| Formula | Space group | Functional | Result |
|---|---|---|---|
| As2 Au1 O7 Sc1 | No. 5 | DFT (r2SCAN) | closest As–O contact distance 1.66 angstrom; closest Sc–O contact distance 2.08 angstrom; closest Au–O contact distance 2.14 angstrom |
| Ni-Ru-Al compound NiRuAl2 | No. 123 | DFT (r2SCAN) | closest Ni–Al contact distance 2.54 angstrom; closest Ru–Al contact distance 2.54 angstrom |
| yttrium zinc manganese oxide (Y2ZnMnO6) | No. 14 | r2SCAN+U | closest Mn–O contact distance 1.90 angstrom; closest Zn–O contact distance 2.05 angstrom; closest Y–O contact distance 2.24 angstrom |
| Cr2 Fe3 O24 P6 V1 | No. 1 | r2SCAN+U | closest P–O contact distance 1.50 angstrom; closest Fe–O contact distance 1.90 angstrom; closest V–O contact distance 1.92 angstrom; closest Cr–O contact distance 2.03 angstrom |